Computed values

formula, case, functional, remark, [1 -1 0] migration barrier [eV]
HfZrO4, "N migration by the interstitial mechanism, ordered ferroelectric, charge +3", CCSD(T) embedded in RPA+, this method missed its lab check, 1.19